Within r2SCAN, a-TaSiAlTiOx (Ta:Si:Al:Ti = 51:19:15:15) (remark: a learned potential made the glass) is found to have a static relative permittivity of 12.368.
a-In–As–Se (8 at.% In, 49 at.% As and 43 at.% Se) was studied in r2SCAN (remark: a learned potential made the glass), where its static relative permittivity equals 14.5.
a-Ge–Si–Se (40 at.% Ge, 8 at.% Si and 52 at.% Se) was studied in r2SCAN (remark: a learned potential made the glass), where its static relative permittivity equals 15.753.
amorphous Al66Hf34 oxide was studied in r2SCAN (remark: a learned potential made the glass), where its static relative permittivity equals 12.771.
a-TaLuOx (Ta:Lu = 69:31) was studied in r2SCAN (remark: a learned potential made the glass), where its static relative permittivity equals 15.618.
amorphous Ge24Te40Se36 was studied in r2SCAN+rVV10 (remark: a learned potential made the glass), where its static relative permittivity equals 19.3.
Within r2SCAN+rVV10, a-Ge–Te–Se (22 at.% Ge, 25 at.% Te and 53 at.% Se) (remark: a learned potential made the glass) is found to have a static relative permittivity of 11.6.
Within r2SCAN, amorphous Hf48Al40Zr12 oxide (remark: a learned potential made the glass) is found to have a static relative permittivity of 15.969.
Within r2SCAN, amorphous silicon germanium oxide (Ge/(Si+Ge) = 0.48) (remark: a learned potential made the glass) is found to have a static relative permittivity of 4.415.
Within r2SCAN, amorphous hafnium silicon yttrium oxide (Si/(Hf+Si+Y) = 0.11, Y/(Hf+Si+Y) = 0.06) (remark: a learned potential made the glass) is found to have a static relative permittivity of 17.150.
amorphous Si47Al32B21 oxynitride with 5% N was studied in r2SCAN (remark: a learned potential made the glass), where its static relative permittivity equals 4.841.
a-Si-Al-O-N (cation ratio Si:Al = 53:47, N/(N+O) = 0.41) was studied in r2SCAN (remark: a learned potential made the glass), where its static relative permittivity equals 7.182.